Calculated properties

r²SCAN predicts that AgAuP3 in C2/m, No. 12 has a net moment of 0.00 μB per formula unit. PBEsol predicts that Ni5Au in P4/mmm (remark: another spin order may be lower) has a total spin moment of 2.90 μB per formula unit. r²SCAN gives Nb3C2 in Fddd a net moment per formula unit of 0.00 μB. r²SCAN predicts that Ti5NbC3 in C2/m, No. 12 has a total magnetic moment of 0.00 μB per formula unit. r²SCAN predicts that Mn4FePd3 in I4/mmm has a magnetic moment of 1.81 μB per formula unit. r2SCAN+rVV10 predicts that SbTe in P-3m1, No. 164 has a magnetic moment per formula unit of 0.00 μB. r2SCAN+rVV10 gives K2Na2BaSb2 in P-6m2, No. 187 a net magnetic moment of 0.00 μB per formula unit. PBE predicts that CsCaPd4As4 in P4/mmm has a magnetic moment of 0.00 μB per formula unit. r²SCAN predicts that Rh4IrPt7 in P-3m1 has a magnetic moment per formula unit of 0.00 μB. r2SCAN+rVV10 predicts that RhO2 in Pbcn, No. 60 has a total magnetic moment of 1.00 μB/formula unit. r2SCAN+rVV10 predicts that Zr3Sb in I-42m, No. 121 has a net magnetic moment of 0.00 μB per formula unit. r²SCAN predicts that Hf3Te4 in P6_3/m, No. 176 has a total spin moment of 0.00 μB per formula unit. r2SCAN+rVV10 predicts that Na4AgCl5 in Immm, No. 71 has a net magnetic moment of 0.00 μB/formula unit. r²SCAN gives Fe4GeSi4 in P4mm, No. 99 a net moment of 0.00 μB/formula unit. r²SCAN predicts that Ni3Ge2 in R-3m, No. 166 has a magnetic moment per formula unit of 0.00 μB. r2SCAN+rVV10 predicts that MgRu6P4 in P-6m2, No. 187 has a net moment of 0.00 μB/formula unit. r²SCAN predicts that Na4IrO5 in P-1, No. 2 has a net moment per formula unit of 0.00 μB. r²SCAN predicts that ScNi2H6 in P6/mmm, No. 191 has a magnetic moment per formula unit of 0.00 μB. r²SCAN gives BaAu2F8 in I422, No. 97 a net moment of 0.00 μB per formula unit. r²SCAN gives Ta4NbMn in P4/mmm, No. 123 a net moment of 0.00 μB/formula unit. r²SCAN predicts that RbXeF5 in Cmc2_1, No. 36 has a magnetic moment per formula unit of 0.00 μB. r2SCAN+rVV10 gives Cu2ZnSnS4 in Pmn21 a magnetic moment of 0.00 μB per formula unit. r²SCAN gives Ti6Sn2As in P-62m, No. 189 a total magnetic moment of 0.00 μB/formula unit. r²SCAN gives Fe14CoGa in Cmmm, No. 65 a magnetic moment of 37.32 μB/formula unit. r2SCAN+rVV10 predicts that MgHfO3 in R3c, No. 161 has a total spin moment per formula unit of 0.00 μB. r²SCAN gives LiCrS2 in I4_1/amd, No. 141 a net moment of 0.00 μB/formula unit. r2SCAN+U+rVV10 predicts that TlMnF4 in P-1, No. 2 (remark: the magnetic order is undecided) has a total spin moment of 0.00 μB/formula unit. r2SCAN+D4 gives Ir3Se2I5 in P-1, No. 2 a total magnetic moment per formula unit of 0.00 μB. r²SCAN gives SrPdBi in Pnma a total spin moment of 0.00 μB/formula unit. r²SCAN gives beta-Mn-type Mo3Re2C a net magnetic moment of 0.00 μB per formula unit. WC+U predicts that MgVO2 in C2/m, No. 12 has a total magnetic moment per formula unit of 0.00 μB. r²SCAN predicts that FrRhF6 in R-3, No. 148 (remark: other calculations of this phase find no net moment) has a net magnetic moment of 2.0 μB per formula unit.